We ran vdW-DF2 on ordered Mg0.2Zn0.2Cd0.6S0.2Te0.8 (Cc) (remark: doubtful: it includes the strain energy of another functional's geometry) and found that its excess enthalpy over a mechanical mixture of Imm2 Mg2Cd3STe4 and Imm2 Zn2Cd3STe4 is 0.683 meV/atom.